Sn2GeSiO8 (Pm)
functional: rigid-ion Morse (force field)
conventional cell volume: 124.5 Å³
number of formula units Z: 1

RhPd2Pt6 (Immm)
functional: r2SCAN+SOC
unit cell volume (18 atoms): 270.4 Å³
volume per atom: 15.02 Å³

Tl3TaSe4 (I-43m)
functional: r2SCAN+rVV10
cell volume V (16 atoms): 488.0 Å³

hexagonal ZnS
functional: r2SCAN+rVV10
volume of the conventional unit cell (Z = 2): 77.52 Å³
volume per atom: 19.38 Å³

ZnTlGaO4 (R3m)
functional: DFT (PBE)
cell volume (hexagonal axes, Z = 3): 267.7 Å³

stannite Cu2ZnSiTe4
functional: r2SCAN+rVV10
unit-cell volume (Z = 2): 418.9 Å³

Pt2Co3 (R-3m)
functional: r2SCAN meta-GGA
unit cell volume (hexagonal axes): 193.9 Å³
number of formula units Z: 3

Ta3Re3Co2B (P-62m)
functional: r2SCAN meta-GGA
unit cell volume (9 atoms): 123.2 Å³
volume per atom: 13.69 Å³

Al5SiS4 (I4/m)
functional: r2SCAN meta-GGA
remark: doubtful: this method may have relaxed the cell to another structure than the given one
cell volume V: 369.7 Å³
number of atoms in the cell: 20
volume per atom: 18.48 Å³

CoNi2B3 (Amm2)
functional: MACE-MPA-0 (machine-learned potential)
unit-cell volume (Z = 4): 189.5 Å³
volume per atom: 7.897 Å³

SrTiH4 (R-3m)
functional: HISS
volume of the unit cell (hexagonal axes): 188.5 Å³
number of formula units Z: 3
volume per atom: 10.47 Å³

Sn3Si2 (R-3m)
functional: DFT (PBEsol)
unit cell volume (hexagonal axes): 852.6 Å³
number of formula units Z: 6

Mn2V3O8 (C2/m)
functional: r2SCAN+rVV10
unit cell volume (26 atoms): 274.3 Å³

TaPb2 (P6222)
functional: r2SCAN meta-GGA
cell volume (Z = 3): 207.3 Å³

Y4Pd12Si (Im-3m)
functional: r2SCAN meta-GGA
cell volume (Z = 2): 584.5 Å³

ScInO3 (R32)
functional: TPSS
unit cell volume (hexagonal axes, 30 atoms): 375.1 Å³